Calculated properties

r²SCAN gives rubidium fluorosulfite (P21/m, monoclinic) a mh* at 22° from [10−1] of 2.5 m₀, a hole effective mass along [101] of 6.4 m₀ and a hole effective mass along b of 13 m₀.

r²SCAN gives Nd2GeB2O8 (Pbcn, orthorhombic) a hole effective mass along b of 4.0 m₀, a hole mass parallel to the c-axis of 9.3 m₀ and a hole effective mass along a of 23 m₀.

r²SCAN gives Fr5TlF6 (C2/m, monoclinic) a mh* at 5° from [10−1] of 3.4 m₀, a mh* at 5° from [101] of 22 m₀ and a hole effective mass along b of 23 m₀.

r2SCAN+U+rVV10 gives CrCl3·6H2O (R-3c, rhombohedral) a m* of holes parallel to the (001) plane of 19 m₀ and a hole mass parallel to the c-axis of 2.1 m₀.

r²SCAN predicts that lanthanum pentaphosphide (P21/m, monoclinic) has a hole mass 8° off the a-axis of 0.49 m₀, a hole effective mass along b of 0.64 m₀ and a hole effective mass mh* at 8° from the (001) normal of 5.2 m₀.

r²SCAN predicts that SrCrHO2 (P4/mmm, tetragonal) has a m* of holes parallel to the (001) plane of 2.0 m₀.

r²SCAN predicts that Y2AgF7 (R-3m) has a m* of holes parallel to the (001) plane of 7.6 m₀.

r²SCAN predicts that RaCa2MgSi2O8 (P-3, trigonal) has a m* of holes parallel to the (001) plane of 5.9 m₀ and a hole mass parallel to the c-axis of 2.2 m₀.